Computed values

[AM05] intermetallic VCo2Al (Fm-3m): unit cell volume (16 atoms) = 183.4 Å³